{"compound": "Ba2IrTaO6", "space_group": "Fm-3m", "system": "at 600 K", "method": "r²SCAN", "phonon frequency at 50% of cumulative κ_lat (grain size 100 nm) [cm-1]": 109, "phonon frequency at 90% of cumulative κ_lat (grain size 100 nm) [cm-1]": 326}